DFT-r2SCAN gives tetragonal FeCoZnGe (iron cobalt zinc germanide) (space group No. 119) an electrons per atom (filled shells, Fe 3d) of 7.0, a band centre from the Fermi level (filled shells, Fe 3d) of -2.68 eV, an electrons per atom (filled shells, Co 3d) of 8.1, a band centre from the Fermi level (filled shells, Co 3d) of -1.90 eV, an electrons per atom (filled shells, Zn 3d) of 9.9 and a band centre from the Fermi level (filled shells, Zn 3d) of -7.97 eV.
r2SCAN+rVV10 predicts that triclinic C₁₃H₁₃BrN₂O₄ (space group No. 2) has an electrons per atom (filled shells, C 2p) of 2.8, a band centre from the valence band top (filled shells, C 2p) of -4.90 eV, an electrons per atom (filled shells, H 1s) of 0.6, a band centre from the valence band top (filled shells, H 1s) of -5.50 eV, an electrons per atom (filled shells, O 2p) of 4.5 and a band centre from the valence band top (filled shells, O 2p) of -4.13 eV.
DFT-r2SCAN predicts that rhombohedral Mg₂InVO₆ (magnesium indium vanadium oxide) (space group No. 146) has an electrons per atom (filled shells, O 2p) of 5.1 and a band centre from the valence band top (filled shells, O 2p) of -2.27 eV.
DFT-r2SCAN gives rhombohedral Sc₄HfZr₃N₈ (scandium hafnium zirconium nitride) (space group No. 166) an electrons per atom (filled shells, N 2p) of 4.2 and a band centre from the Fermi level (filled shells, N 2p) of -4.78 eV.
DFT-r2SCAN gives orthorhombic La₄YC₁₀ (lanthanum yttrium carbide) (space group No. 69) an electrons per atom (filled shells, La 5d) of 1.7, a band centre from the Fermi level (filled shells, La 5d) of -3.74 eV, an electrons per atom (filled shells, La 4f) of 0.2, a band centre from the Fermi level (filled shells, La 4f) of -2.76 eV, an electrons per atom (filled shells, Y 4d) of 1.6 and a band centre from the Fermi level (filled shells, Y 4d) of -3.74 eV.
r2SCAN+rVV10 predicts that triclinic MnC₁₂N₄H₈Se₂Cl₂ (space group No. 2) has an electrons per atom (filled shells, Mn 3d) of 5.2, a band centre from the valence band top (filled shells, Mn 3d) of -1.92 eV, an electrons per atom (filled shells, C 2p) of 2.8, a band centre from the valence band top (filled shells, C 2p) of -5.45 eV, an electrons per atom (filled shells, N 2p) of 3.6 and a band centre from the valence band top (filled shells, N 2p) of -4.40 eV.
DFT-r2SCAN gives tetragonal La₂NiPt₃Si₄ (lanthanum nickel platinum silicide) (space group No. 115) an electrons per atom (filled shells, La 5d) of 2.3, a band centre from the Fermi level (filled shells, La 5d) of -2.94 eV, an electrons per atom (filled shells, La 4f) of 0.2, a band centre from the Fermi level (filled shells, La 4f) of -2.27 eV, an electrons per atom (filled shells, Ni 3d) of 8.9 and a band centre from the Fermi level (filled shells, Ni 3d) of -1.89 eV.
DFT-r2SCAN gives SiO2 (space group C2/m) an electrons per atom (filled shells, Si 3p) of 0.9, a band centre from the valence band top (filled shells, Si 3p) of -4.50 eV, an electrons per atom (filled shells, O 2p) of 5.2 and a band centre from the valence band top (filled shells, O 2p) of -2.64 eV.
r2SCAN+rVV10 predicts that tetragonal Ba₂Ca₂Sb₂F (space group No. 139) has an electrons per atom (filled shells, Ba 5p) of 6.0, a band centre from the Fermi level (filled shells, Ba 5p) of -14.51 eV, an electrons per atom (filled shells, Sb 5s) of 1.8, a band centre from the Fermi level (filled shells, Sb 5s) of -9.45 eV, an electrons per atom (filled shells, Sb 5p) of 4.9 and a band centre from the Fermi level (filled shells, Sb 5p) of -2.61 eV.
r2SCAN+rVV10 predicts that tetragonal Ra₂ZrSe₄ (radium zirconium selenide) (space group No. 139) has an electrons per atom (filled shells, Zr 4d) of 2.8, an electrons per atom (filled shells, Se 4p) of 5.0 and a band centre from the valence band top (filled shells, Se 4p) of -1.70 eV.
r2SCAN+U predicts that K2ZnPu3O12 (space group P-1) has an electrons per atom (filled shells, K 3p) of 6.0, a band centre from the valence band top (filled shells, K 3p) of -12.58 eV, an electrons per atom (filled shells, Zn 3d) of 9.9, a band centre from the valence band top (filled shells, Zn 3d) of -4.92 eV, an electrons per atom (filled shells, Pu 6d) of 1.6 and a band centre from the valence band top (filled shells, Pu 6d) of -3.58 eV.
r2SCAN+rVV10 gives monoclinic KMnSbSe₃ (space group No. 11) an electrons per atom (filled shells, K 3p) of 6.0, a band centre from the valence band top (filled shells, K 3p) of -13.63 eV, an electrons per atom (filled shells, Mn 3d) of 5.4, a band centre from the valence band top (filled shells, Mn 3d) of -2.50 eV, an electrons per atom (filled shells, Sb 5s) of 1.9 and a band centre from the valence band top (filled shells, Sb 5s) of -7.98 eV.
DFT-r2SCAN predicts that Nb2W5Mo5 (space group C2/m) has an electrons per atom (filled shells, Nb 4d) of 4.2, a band centre from the Fermi level (filled shells, Nb 4d) of -2.68 eV, an electrons per atom (filled shells, W 5d) of 4.9, a band centre from the Fermi level (filled shells, W 5d) of -2.82 eV, an electrons per atom (filled shells, Mo 4d) of 5.2 and a band centre from the Fermi level (filled shells, Mo 4d) of -2.77 eV.
DFT-r2SCAN predicts that monoclinic SrAl₂O₄ has an electrons per atom (filled shells, Al 3p) of 0.7, a band centre from the valence band top (filled shells, Al 3p) of -2.76 eV, an electrons per atom (filled shells, O 2p) of 5.3 and a band centre from the valence band top (filled shells, O 2p) of -1.76 eV.
DFT-r2SCAN gives monoclinic AgAsO₂ (space group No. 5) an electrons per atom (filled shells, O 2p) of 5.0 and a band centre from the valence band top (filled shells, O 2p) of -3.95 eV.
r2SCAN+rVV10 predicts that monoclinic C₄H₃CuI₂N₂ (space group No. 14) has an electrons per atom (filled shells, Cu 3d) of 9.7, a band centre from the valence band top (filled shells, Cu 3d) of -1.24 eV, an electrons per atom (filled shells, C 2p) of 2.3, a band centre from the valence band top (filled shells, C 2p) of -6.42 eV, an electrons per atom (filled shells, N 2p) of 3.2 and a band centre from the valence band top (filled shells, N 2p) of -6.17 eV.
DFT-r2SCAN gives rhombohedral Sc₈C₃OS₄ (space group No. 166) an electrons per atom (filled shells, Sc 3d) of 1.7, a band centre from the Fermi level (filled shells, Sc 3d) of -3.44 eV, an electrons per atom (filled shells, C 2p) of 3.5, a band centre from the Fermi level (filled shells, C 2p) of -2.56 eV, an electrons per atom (filled shells, O 2p) of 5.0 and a band centre from the Fermi level (filled shells, O 2p) of -6.00 eV.
DFT-r2SCAN predicts that Li2CdSiO4 (space group Pmn21) has an electrons per atom (filled shells, Cd 4d) of 9.9, a band centre from the valence band top (filled shells, Cd 4d) of -6.21 eV, an electrons per atom (filled shells, Si 3p) of 0.9, a band centre from the valence band top (filled shells, Si 3p) of -3.47 eV, an electrons per atom (filled shells, O 2p) of 5.3 and a band centre from the valence band top (filled shells, O 2p) of -2.00 eV.
r2SCAN+rVV10 predicts that tetragonal NaHg₂OsO₄ (sodium mercury osmium oxide) (space group No. 119) has an electrons per atom (filled shells, Hg 5d) of 10, a band centre from the valence band top (filled shells, Hg 5d) of -5.83 eV, an electrons per atom (filled shells, Os 5d) of 4.8, a band centre from the valence band top (filled shells, Os 5d) of -7.58 eV, an electrons per atom (filled shells, O 2p) of 4.7 and a band centre from the valence band top (filled shells, O 2p) of -5.12 eV.
DFT-r2SCAN gives BaPd6In12 (space group R-3m) an electrons per atom (filled shells, Ba 5p) of 6.0, a band centre from the Fermi level (filled shells, Ba 5p) of -14.58 eV, an electrons per atom (filled shells, Pd 4d) of 9.3, a band centre from the Fermi level (filled shells, Pd 4d) of -3.50 eV, an electrons per atom (filled shells, In 5s) of 1.1 and a band centre from the Fermi level (filled shells, In 5s) of -5.77 eV.
r2SCAN+U predicts that rhombohedral ThPuO₄ (thorium plutonium oxide) (space group No. 166) has an electrons per atom (filled shells, Th 6d) of 1.3, a band centre from the valence band top (filled shells, Th 6d) of -3.42 eV, an electrons per atom (filled shells, Th 5f) of 0.6, a band centre from the valence band top (filled shells, Th 5f) of -2.09 eV, an electrons per atom (filled shells, Pu 6d) of 1.3 and a band centre from the valence band top (filled shells, Pu 6d) of -3.30 eV.
DFT-r2SCAN predicts that hexagonal Ce₃CdAlS₇ (cerium cadmium aluminum sulfide) (space group No. 173) has an electrons per atom (filled shells, Ce 5d) of 1.7, an electrons per atom (filled shells, Ce 4f) of 1.2, a band centre from the valence band top (filled shells, Ce 4f) of -0.29 eV, an electrons per atom (filled shells, Cd 4d) of 10, a band centre from the valence band top (filled shells, Cd 4d) of -9.14 eV and an electrons per atom (filled shells, Al 3p) of 1.6.
r2SCAN+rVV10 predicts that C16H13BrO2 (space group P21) has an electrons per atom (filled shells, C 2p) of 2.8, a band centre from the valence band top (filled shells, C 2p) of -5.24 eV, an electrons per atom (filled shells, H 1s) of 0.7, a band centre from the valence band top (filled shells, H 1s) of -6.07 eV, an electrons per atom (filled shells, O 2p) of 4.4 and a band centre from the valence band top (filled shells, O 2p) of -4.19 eV.
DFT-r2SCAN predicts that La2TaPt3Si4 (space group P-4m2) has an electrons per atom (filled shells, Pt 5d) of 8.9, a band centre from the Fermi level (filled shells, Pt 5d) of -4.37 eV, an electrons per atom (filled shells, Si 3p) of 2.8 and a band centre from the Fermi level (filled shells, Si 3p) of -3.70 eV.
DFT-r2SCAN gives CaTiTeO6 (space group P-31c) an electrons per atom (filled shells, O 2p) of 5.0 and a band centre from the valence band top (filled shells, O 2p) of -1.89 eV.
DFT-r2SCAN gives rhombohedral RaPbF₆ (radium lead fluoride) (space group No. 148) an electrons per atom (filled shells, Pb 6s) of 0.8, a band centre from the valence band top (filled shells, Pb 6s) of -5.49 eV, an electrons per atom (filled shells, Pb 6p) of 0.7, a band centre from the valence band top (filled shells, Pb 6p) of -2.40 eV, an electrons per atom (filled shells, F 2p) of 5.6 and a band centre from the valence band top (filled shells, F 2p) of -0.96 eV.
DFT-r2SCAN predicts that rhombohedral LiGa(CO₃)₂ (space group No. 148) has an electrons per atom (filled shells, Ga 4s) of 0.5, a band centre from the valence band top (filled shells, Ga 4s) of -7.51 eV, an electrons per atom (filled shells, Ga 4p) of 0.9, a band centre from the valence band top (filled shells, Ga 4p) of -5.91 eV, an electrons per atom (filled shells, C 2p) of 1.4 and a band centre from the valence band top (filled shells, C 2p) of -6.01 eV.
DFT-r2SCAN gives Mg3Au2Ga2 (space group Cmmm) an electrons per atom (filled shells, Au 5d) of 9.8, a band centre from the Fermi level (filled shells, Au 5d) of -5.08 eV, an electrons per atom (filled shells, Ga 4s) of 1.3, a band centre from the Fermi level (filled shells, Ga 4s) of -6.59 eV, an electrons per atom (filled shells, Ga 4p) of 2.7 and a band centre from the Fermi level (filled shells, Ga 4p) of -3.75 eV.
DFT-r2SCAN gives orthorhombic Mn₅Ir intermetallic (space group No. 65) an electrons per atom (filled shells, Mn 3d) of 5.6, a band centre from the Fermi level (filled shells, Mn 3d) of -3.42 eV, an electrons per atom (filled shells, Ir 5d) of 8.2 and a band centre from the Fermi level (filled shells, Ir 5d) of -3.32 eV.
DFT-r2SCAN predicts that rhombohedral BaAl₂O(BO₃)₂ (space group No. 155) has an electrons per atom (filled shells, Ba 5p) of 5.9, a band centre from the valence band top (filled shells, Ba 5p) of -10.31 eV, an electrons per atom (filled shells, Al 3p) of 0.7, a band centre from the valence band top (filled shells, Al 3p) of -3.39 eV, an electrons per atom (filled shells, B 2p) of 1.1 and a band centre from the valence band top (filled shells, B 2p) of -4.47 eV.
DFT-r2SCAN gives monoclinic Fe₂Pd₈In intermetallic (space group No. 12) an electrons per atom (filled shells, In 5p) of 2.1 and a band centre from the Fermi level (filled shells, In 5p) of -3.61 eV.
r2SCAN+rVV10 gives rhombohedral Tl₄BiSc₃Te₈ (thallium bismuth scandium telluride) (space group No. 166) an electrons per atom (filled shells, Sc 3d) of 1.6, a band centre from the valence band top (filled shells, Sc 3d) of -2.86 eV, an electrons per atom (filled shells, Te 5s) of 1.8, a band centre from the valence band top (filled shells, Te 5s) of -11.54 eV, an electrons per atom (filled shells, Te 5p) of 4.6 and a band centre from the valence band top (filled shells, Te 5p) of -3.00 eV.